compound & symmetry & functional & calculated Kane energy of the transition across the least direct gap [eV] \\
\hline
Na2Zn2Se3 & #15 & r2SCAN & 3.19 \\